Computed values

| formula | symmetry | method | result |
|---|---|---|---|
| Ca2ScAsO6 | R-3, no. 148 | HSE | unit cell volume (hexagonal axes, 30 atoms) 335.4 Å³ |
| SiCO2Cl | C2/m | SevenNet-0 (machine-learned potential) | unit cell volume (20 atoms) 436.3 Å³; volume per atom 21.81 Å³ |